Computed values

When rhombohedral MnHgSSe in R3m is calculated with PET-OMat-S (machine-learned potential) (remark: not the ground state), the cell volume (hexagonal axes, Z = 3) is 315.8 Å³.

When monoclinic TeSe3O8 in Pm is calculated with rev-vdW-DF2, the unit-cell volume is 172.9 Å³ and the number of formula units Z is 1.

We ran r²SCAN on monoclinic NaAu3Zr2O6 in C2/m and found that its volume of the conventional unit cell is 356.2 Å³ and its number of formula units Z is 2.

We ran r²SCAN on rhombohedral CsNbF6 in R-3 and found that its cell volume (hexagonal axes, Z = 3) is 434.9 Å³.

When LaIrS3 in Pnma is calculated with GGA-PBE, the unit-cell volume (Z = 4) is 395.0 Å³.

When Ag5BiSe4 in Immm is calculated with r²SCAN, the cell volume is 483.4 Å³ and the number of atoms in the cell is 20.

We ran rVV10 on orthorhombic Bi2S2BrI in Pmm2 (remark: doubtful: it relaxed to a cell whose proportions differ from the given one's by over 8%) and found that its volume of the unit cell (6 atoms) is 199.3 Å³ and its volume per atom is 33.22 Å³.

When orthorhombic Ti2ZrO6 in Immm is calculated with SevenNet-l3i5+D3(BJ) (machine-learned potential), the volume of the conventional unit cell (Z = 2) is 178.0 Å³.

We ran r2SCAN+rVV10 on tetragonal Na4PtH4 in I4/m and found that its unit-cell volume is 255.8 Å³, its number of atoms in the cell is 18 and its volume per atom is 14.21 Å³.

We ran DFT-LDA on monoclinic NbCo in P2/m and found that its unit-cell volume is 80.23 Å³, its number of atoms in the cell is 6 and its volume per atom is 13.37 Å³.

When tetragonal Zr15Ag2Hg2Sn in P42/m is calculated with r2SCAN+rVV10, the cell volume (Z = 2) is 856.4 Å³.

We ran r2SCAN+rVV10 on CuAl2SbO6 in P1 and found that its volume of the conventional unit cell (30 atoms) is 303.3 Å³ and its volume per atom is 10.11 Å³.